Within r2SCAN with HSE06 band edges, the point defect V_Mg in magnesium aluminum sulfide (MgAl2S4) (Pnma) (remark: further charges may be stable) is found to have a zero phonon line (electron capture at charge -1) of 2.55 eV, a relaxation energy (electron capture at charge -1) of 0.58 eV, a mean phonon energy (electron capture at charge -1) of 42 meV, a lower bound on the Huang Rhys factor (electron capture at charge -1) of 14.0, a classical barrier to nonradiative capture (electron capture at charge -1) of 1.65 eV and an emission peak if radiative (electron capture at charge -1) of 1.96 eV.
Within HSE06, a substitutional vanadium impurity at the Hf site in 1T-HfS2 (P-3m1) is found to have a zero phonon line (electron capture at charge 0) of 1.46 eV, a relaxation energy (electron capture at charge 0) of 0.47 eV, a mean phonon energy (electron capture at charge 0) of 37 meV, a lower bound on the Huang Rhys factor (electron capture at charge 0) of 12.9, a classical barrier to nonradiative capture (electron capture at charge 0) of 0.51 eV and an emission peak if radiative (electron capture at charge 0) of 0.98 eV.
The point defect V_Ti in zinc titanium oxide (Zn2Ti3O8) (P4332) was studied in r2SCAN with HSE06 band edges, where its zero phonon line (hole capture at charge -2) equals 2.38 eV, its relaxation energy (hole capture at charge -2) equals 1.58 eV, its emission peak if radiative (hole capture at charge -2) equals 0.80 eV and its emission width at 300 K (hole capture at charge -2) equals 0.68 eV.
Within r2SCAN+rVV10 with HSE06 band edges, interstitial Se in LaBi3Se6 (P21/m) (remark: further charges may be stable) is found to have a zero phonon line (electron capture at charge -1) of 0.82 eV, a relaxation energy (electron capture at charge -1) of 0.40 eV, a mean phonon energy (electron capture at charge -1) of 13 meV, a lower bound on the Huang Rhys factor (electron capture at charge -1) of 30.9, a classical barrier to nonradiative capture (electron capture at charge -1) of 0.11 eV and an emission peak if radiative (electron capture at charge -1) of 0.42 eV.
The point defect Ru_i in aluminum nitride (AlN) was studied in DD-RSH-CAM, where its zero phonon line (hole capture at charge +1) equals 4.00 eV and its mean phonon energy (hole capture at charge +1) equals 80 meV.
Within r2SCAN with HSE06 band edges, the point defect O_i in sodium gallium oxide (Na8Ga2O7) (P21/c) is found to have a zero phonon line (hole capture at charge -1) of 2.61 eV and a classical barrier to nonradiative capture (hole capture at charge -1) of 0.01 eV.
Within r2SCAN+rVV10 with HSE06 band edges, the point defect Tm_W in 2H-WTe2 (remark: further charges may be stable) is found to have a zero phonon line (electron capture at charge 0) of 0.82 eV, a relaxation energy (electron capture at charge 0) of 0.10 eV, a mean phonon energy (electron capture at charge 0) of 14 meV, a lower bound on the Huang Rhys factor (electron capture at charge 0) of 7.4, a classical barrier to nonradiative capture (electron capture at charge 0) of 1.28 eV and an emission peak if radiative (electron capture at charge 0) of 0.72 eV.
The point defect B_Si in SiS2 (P21/c) was studied in r2SCAN+rVV10 with HSE06 band edges, where its zero phonon line (electron capture at charge 0) equals 2.60 eV, its relaxation energy (electron capture at charge 0) equals 0.59 eV, its mean phonon energy (electron capture at charge 0) equals 50 meV, its lower bound on the Huang Rhys factor (electron capture at charge 0) equals 11.9, its classical barrier to nonradiative capture (electron capture at charge 0) equals 1.69 eV and its emission peak if radiative (electron capture at charge 0) equals 2.00 eV.